First-principles data

DFT-r2SCAN run on Ta5Cr4Rh (space group P4/mmm) finished: total spin mag. moment incl. SO coupling = 1.79 μB per formula unit
DFT-r2SCAN run on TaFeB (space group P-62m) finished: total spin mag. moment incl. SO coupling = 0.34 μB per formula unit